First-principles data

compound & symmetry & case & functional & remark & thermopower at 300 K for a doping level of 1e+18 cm⁻³ [uV/K] & thermopower at 300 K for a doping level of 1e+19 cm⁻³ [uV/K] & thermopower at 300 K for a doping level of 1e+20 cm⁻³ [uV/K] & thermopower at 300 K for a doping level of 1e+21 cm⁻³ [uV/K] \\
\hline
KAu(SO4)2 & C2/c & conduction-band electrons & HSE06 + SOC & The electrons are so heavy that they may hop rather than move in bands, which the calculation assumes & -743 & -545 & -347 & -155 \\